Calculated properties

crystal	space group	case	method	remark	result	experimental value
zinc nickel aluminum oxide (ZnNiAl$_4$O$_8$)	No. 160	temp. 600 K	r2SCAN+U	-	Λ$_{median}$ of heat-carrying phonons 2.5 nm; median speed of heat-carrying phonons 4.0 km/s; median relaxation time of heat-carrying phonons 0.67 ps	-
MnO$_{11}$Pb$_5$Sb$_2$	No. 63	-	r2SCAN+U shifted to the HSE06 gap	-	calculated E$_{onset}$ − E$_g$ 0.79 eV; energy at which direct absorption first reaches 10 per micrometre 3.97 eV; optical absorption coefficient for vertical transitions at a wavelength of 589 nm 0.00 per μm; ideal PCE at 0.5 μm absorber thickness (direct transitions only) 3.4 %	-
NbAl2	P6/mmm	-	HISS+SOC	-	N(E) within ~0.4 eV of E$_F$ 0.535 states/eV per atom	-
Mg(0001)/Nb$_5$Se$_4$(110) stack	-	-	r2SCAN+rVV10	-	work of separation W$_{sep}$ 1.06 J/m2; shortest film–substrate distance 2.75 angstrom; contact potential difference Φ(Mg) − Φ(Nb$_5$Se$_4$) 0.0768 eV	-
intermetallic Sc$_5$ZrAu$_4$	No. 123	(110) face, d$_{slab}$ = 4.7 Å	HSE06	-	N(E) within ~0.2 eV of E$_F$ 0.732 states/eV per atom	-
largely disordered CaRu on amorphous ZrO2 with 7 O/nm² between them	-	-	r2SCAN with HSE06 band edges	a learned potential made the glass; doubtful	Schottky barrier Φ$_p$ 4.249 eV	-
tantalum niobium carbide (Ta$_2$Nb$_2$C$_3$)	No. 166	periodic 2/2 multilayer	PET-OMat-S (machine-learned potential)	-	bulk elastic modulus 257 GPa	-
gallium aluminum oxide (Ga$_3$AlO$_6$)	No. 2	Mg-on-Al substitution	DD-RSH-CAM	further charges may be stable	charge-state transition level (0/-1) referenced to the VBM 1.98 eV; charge-state transition level (0/-1) under the CBM 4.31 eV	-
B$_2$GaLaO$_6$	No. 148	lattice fixed to that of YGaB$_2$O$_6$	r2SCAN	-	bulk elastic modulus 217 GPa	-
BaGa$_2$Ge$_2$O$_8$	No. 14	-	HSE06	-	calculated bandgap 5.33 eV	-
lanthanum silver arsenide (La$_2$Ag$_2$As$_3$)	No. 12	-	r2SCAN	-	effective mass of electrons at an angle of 6° to the normal of the ab plane 0.14 m₀; electron effective mass m$_e$* along the b direction 0.63 m₀; electron effective mass in a direction tilted 6 degrees from the a axis 1.2 m₀	-
fergusonite lanthanum niobate	-	temp. 600 K	r2SCAN	-	Λ$_{median}$ of heat-carrying phonons 1.8 nm; median speed of heat-carrying phonons 2.8 km/s; median relaxation time of heat-carrying phonons 0.86 ps	-
AgHg2AlSe4	I-42m	-	Boltzmann equation in r2SCAN+rVV10	-	mean ratio of phonon line width to phonon frequency at room temperature (DFT-BTE, r2SCAN) 13.10 %	-
intermetallic TbNiGa	No. 62	(001) face, Tb termination above Ni	r2SCAN	-	directionally averaged tensile surface stress 2.0 N/m	-
bismuth cobalt oxide (BiCo$_3$O$_8$)	No. 4	-	r2SCAN+U	-	occupation n_2p per O atom 4.8; oxygen 2p band centre (filled states only, valence band top at zero) -3.01 eV	-
Pd$_5$Sb$_2$Te$_2$	No. 12	-	r2SCAN	-	ε$_2$^inter(0.5 eV) 85; ε$_2$^inter(0.75 eV) 72; ε$_2$^inter(1 eV) 49; ε$_2$^inter(1.25 eV) 35; ε$_2$^inter(1.5 eV) 28; ε$_2$^inter(2 eV) 16	-
GeSiTa	No. 107	-	r2SCAN	-	calculated bandgap 0.00 eV	GeSiTa (phase not stated): band gap = 0 eV (metallic, no gap)
K$_2$P$_2$S$_6$Tl$_2$	No. 12	-	HSE06	-	calculated smallest valence-to-conduction band separation at the same k-point 3.30 eV; calculated energy gap including spin-orbit interaction 3.03 eV; calculated E$_g$^dir (with SOC) 3.13 eV	-
Cu$_2$SSeSr	No. 63	-	r2SCAN	-	Sr-site V$_{zz}$ 7.46 ×10²¹ V/m²; electric field gradient asymmetry η at the strontium nucleus 0.28; magnitude of the Sr quadrupole coupling constant 55.0 MHz; position of the highest-frequency peak in the strontium NQR spectrum 9.11 MHz; Cu-site V$_{zz}$ -3.80 ×10²¹ V/m²; electric field gradient asymmetry η at the copper nucleus 0.22	-
lanthanum rhodium germanide (LaRhGe$_2$)	No. 63	-	r2SCAN	-	ε$_2$^inter(0.5 eV) 38; ε$_2$^inter(0.75 eV) 28; ε$_2$^inter(1 eV) 19; ε$_2$^inter(1.25 eV) 18; ε$_2$^inter(1.5 eV) 17; ε$_2$^inter(2 eV) 14	-
CdAs$_2$(110)/tetragonal BaTiO$_3$(210) heterojunction	-	-	r2SCAN+rVV10 with HSE06 band edges	-	valence-band offset (CdAs$_2$ minus BaTiO$_3$) 2.35 eV; conduction-band offset (CdAs$_2$ minus BaTiO$_3$) -0.0291 eV	-
intermetallic Fe$_2$RhIr$_9$	No. 123	-	r2SCAN+SOC	-	m$_{orb}$(Rh) for M ∥ c 0.009 μB	-
R-3m CdCl2(0001) on I41/amd TiO2(101)	-	-	r2SCAN+rVV10 with HSE06 band edges	-	valence-band offset (CdCl$_2$ minus TiO$_2$) -0.00771 eV; conduction-band offset (CdCl$_2$ minus TiO$_2$) 1.26 eV	-
NOY$_2$	No. 15	-	r2SCAN	-	small-sphere absorption in water over the 400–700 nm range 58 μm²/μm³; small-sphere absorption in water over the 700–1350 nm range 3.2 μm²/μm³	-
strontium iridium nitride (Sr$_2$IrN)	No. 123	-	r2SCAN+rVV10	-	CIELAB lightness L* 74; a* -7; CIELAB b* 6; metric chroma C*$_{ab}$ 9	-
zinc metagermanate	No. 15	temp. 300 K	r2SCAN	-	v$_{median}$ of heat carriers along the axis of largest κ 2.8 km/s; median heat-carrier lifetime in the most thermally conductive direction 8.3 ps	-
scandium vanadium oxide (ScVO$_3$)	No. 62	start: r²SCAN	G₀W₀@r2SCAN	-	energy separation between spin-up and spin-down conduction band edges from one-shot GW on r2SCAN 0.99 eV; spin splitting ΔE$_{VBM}$ (G₀W₀/r²SCAN) 3.54 eV	-
Ba2ZnGe2O7	P-421m	-	r2SCAN	signs depend on the cell's orientation	r41 (electronic contribution) 0.03 pm/V; r63 (electronic contribution) 0.03 pm/V	-
lithium tetraiodoaluminate	No. 82	-1.5% biaxial strain in (100), no Poisson relaxation	PET-MAD-S 1.6 (machine-learned potential)	-	lowest zone-center optical phonon frequency (negative if imaginary) 35.96 cm^-1	-
Cd$_3$Se$_4$TeZn$_2$	No. 44	-	r2SCAN+rVV10	-	Zn-site V$_{zz}$ -0.61 ×10²¹ V/m²; electric field gradient asymmetry η at the zinc nucleus 0.12; magnitude of the Zn quadrupole coupling constant 1.81 MHz; position of the highest-frequency peak in the zinc NQR spectrum 0.541 MHz; Te-site V$_{zz}$ -12.0 ×10²¹ V/m²; electric field gradient asymmetry η at the tellurium nucleus 0.27	-
L21 FeRu$_2$Si	-	-	HSE06	-	calculated bandgap 0.00 eV	-
AlO$_3$Si	No. 162	-	r2SCAN	-	valence-band hole effective mass within the ab plane 2.4 m₀; hole effective mass along the c axis 0.43 m₀	-